Calculated properties

| Compound | Symmetry | experimental value | Functional | Formation energy per atom [eV/atom] |
|---|---|---|---|---|
| Cs3PdH3 | P4/mmm | - | r²SCAN+rVV10 | -0.27 |
| BaAu2Sc2O5 | P4/mmm | - | DFT (r2SCAN) | -2.51 |
| CrMoF₆ | R3̄, #148 | - | r²SCAN+U | -2.92 |
| YbMn2SbBi | P3m1 | - | MACE-MPA-0 (machine-learned potential) | -0.12 |
| ordered Ta₀.₅Nb₀.₅C | P4/mmm, #123 | - | TPSS | -0.70 |
| La₃Os₂N₆ | I4/mmm, #139 | - | DFT (r2SCAN) | -0.89 |
| FeTiO₃ | P1, #1 | FeTiO3 (ilmenite, R-3): formation enthalpy -297.9 kcal/mol (298 K) | r²SCAN+U | -2.53 |
| Cu₂GaSe₂Br | I4̄m2, #119 | - | r²SCAN+rVV10 | -0.47 |
| ordered KAg₂Cl₂I₀.₅Br₀.₅ | Pm, #6 | - | PET-OMat-S+D3(BJ) (machine-learned potential) | -1.05 |
| HfMo₃N₄ | P3̄m1, #164 | - | DFT (PBE) | -0.59 |
| ZrTa5C3 | P31m | - | DFT (r2SCAN) | -0.67 |
| Cu₃TiO₄ | C2/m, #12 | - | DFT (r2SCAN) | -1.60 |